r2SCAN with HSE06 band edges predicts that an oxygen vacancy in BiO6ScSr2 in P21/c (site 4e at 0.25 0.71 0.04, in the growth that favours it most) (remark: further charges may be stable) has an E_form at the VBM (q = +2) of -2.58 eV, an E_form at the VBM (q = +1) of -0.67 eV and an E_form at the VBM (q = 0) of 1.30 eV.

r²SCAN gives Ir4Mn5 in I4/mmm (at 12 GPa) (remark: not the ground state) a density of states within about 0.2 eV of the Fermi energy of 0.934 states/eV per atom, a spin polarization around the Fermi energy of -18.36 % and a maximum local spin moment of 2.717 μ_B.